Computed values

At the learned potential, on a structure that it relaxed and DFT didn't level, the (010) surface plane of NiBi (space group Cmcm, no. 63) shows an E_ads(H) from an ML potential on its own relaxed geometry without DFT relaxation of 0.13 eV, an E_ads(S) from an ML potential on its own relaxed geometry without DFT relaxation of -0.52 eV and an E_ads(H) − E_ads(S) from an MLIP (MLIP-relaxed structure, no DFT relaxation) of 0.66 eV.